Computed values

As3Ga2In [Cc, No. 9], point defect As_Ga, site 4a at 0.0 0.42 -0.0 | r2SCAN+rVV10 with HSE06 band edges | zero-phonon line (ZPL) for electron capture at q = +2: 0.59 eV | E_rel (e⁻ capture at q = +2): 0.18 eV | average phonon energy for electron capture in charge state +2: 22 meV | lower-bound estimate of the Huang–Rhys parameter S for electron trapping in charge state +2: 8.5 | classical nonradiative multiphonon (NMP) barrier for electron capture in charge state +2: 0.23 eV | vertical emission energy for radiative electron capture by the +2 state: 0.41 eV
Ni3Sn4(10-11) surface [R-3m, No. 166], 10.5 Å film | BEEF-vdW (remark: doubtful: it includes the strain energy of another functional's geometry) | γ_surf: 0.87 J/m²
GeMnO6Te [P-31c, No. 163] | r2SCAN+U | DOS effective mass m_d* of the conduction band: 0.38 m_e | CB effective density of states at 300 K: 5.8e+18 per cm³ | energy separation to the next conduction band of the same spin: 1.08 eV | effective mass (holes): 19 m_e | m*_DOS,h: 27 m_e | N_v at 300 K: 3.5e+21 per cm³
IrKS2 [P-3m1, No. 164] | r2SCAN+D3(BJ) | atomic volume: 20.0 Å^3/atom
calcium metavanadate [C2/m, No. 12] | PBEsol | formation energy: -2.66 eV atom⁻¹; vs measured: formation enthalpy -2329.3 kJ/mol (single crystal, 298 K)
α-silver vanadium trioxide | r²SCAN | mass density: 4.76 g/cm^3 | energy above the lowest-energy combination of other phases: 5 meV atom⁻¹ | E_coh: 5.06 eV atom⁻¹; vs measured: AgVO3 (orthorhombic): density 5200 kg/m³
orthorhombic perovskite GaHoO3 | BSE on r2SCAN | O K-edge XLD: 1.77 Mb | BSE depth of the lowest-energy O K-edge XAS peak below the CBM: -0.9 eV
NaLi2YP2 [P-3m1], on the lattice of NaLi2AcP2 | r²SCAN | computed band gap: 0.95 eV
MoPdPt [Pnma, No. 62] | r²SCAN | atomic volume: 15.0 Å^3/atom
zirconium monophosphide [R3m, No. 160], neutral point defect V_P (site 1 of 2), 28-atom cell | r²SCAN | mean radial shift ⟨Δr⟩ of the defect's first neighbours (negative if inward): 0.076 Å | displacement d_max of the most displaced host atom: 0.140 Å
Ba8Ca(1 0 0) surface [I4/mmm, No. 139], 6.4 Å film | r²SCAN | density of states within about 0.2 eV of the Fermi energy: 2.173 states/eV per atom
Ga4Pt2Sc3 [C2/m, No. 12] | r²SCAN | mean ε2 over 800–2500 nm (interband only, no Drude term): 26
Sr2MgSe3 [Immm] | PBEsol | atomic volume: 26.6 Å^3/atom
2H-MoS2 [P63/mmc], F on S's site | r2SCAN+rVV10 with HSE06 band edges | zero-phonon line (ZPL) for electron capture at q = +1: 0.74 eV | E_rel (e⁻ capture at q = +1): 0.29 eV | average phonon energy for electron capture in charge state +1: 28 meV | lower-bound estimate of the Huang–Rhys parameter S for electron trapping in charge state +1: 10.5 | classical nonradiative multiphonon (NMP) barrier for electron capture in charge state +1: 0.18 eV | vertical emission energy for radiative electron capture by the +1 state: 0.45 eV
Co5MnSb [P4/mmm, No. 123] | PBEsol+DMFT | max. long-lived d moment (PM state): 0.981 μB | maximum instantaneous local moment of a d shell: 2.271 μB | mass enhancement factor: 1.765
Mo3Se6Te2W [P-6m2, No. 187], at 300 K | r2SCAN+rVV10 | intragrain lattice thermal conductivity along a for a grain size of 100 nm: 18 W/m·K | κ_L ∥ b (within one 100 nm grain): 18 W/m·K | lattice contribution to the thermal conductivity along c within one grain of size 100 nm: 0.36 W/m·K
La5Co4 [C2/m] | r²SCAN | fractional change in magnetic moment per fractional change in volume: 0.95 | B: 29.6 GPa
Ba2Bi2OZn2 [P6_3/mmc, No. 194] | r2SCAN+rVV10 | bulk modulus B_0: 47 GPa
Cs3CaGe2Br9 [P-3m1] | r2SCAN+rVV10 | energy offset between the first and second valence bands: 1.28 eV
Cd2MgTe4Zn [Cm, No. 8], -3% biaxial strain in the (010) plane | GLLB-SC | computed band gap: 1.79 eV
CoNi3Al4 [P4/mmm] | r²SCAN | formation energy: -0.65 eV atom⁻¹
β-sodium ferrite | r2SCAN+U | root-mean-square displacement of Na along one axis at 298 K: 0.118 Å | root-mean-square displacement of Fe along one axis at 298 K: 0.084 Å | root-mean-square displacement of O along one axis at 298 K: 0.103 Å
ordered CaIn1.5Ga0.5 [Pmm2, No. 25] | r²SCAN | Ca 3d projected DOS at the Fermi level (states/eV per Ca atom): 0.44 | In 5s projected DOS at the Fermi level (states/eV per In atom): 0.044 | In 5p projected DOS at the Fermi level (states/eV per In atom): 0.31 | Ga 4s projected DOS at the Fermi level (states/eV per Ga atom): 0.058 | Ga 4p projected DOS at the Fermi level (states/eV per Ga atom): 0.37
BaLaCoO4 [P212121] | r2SCAN+U | electron band mass: 19.00 m_e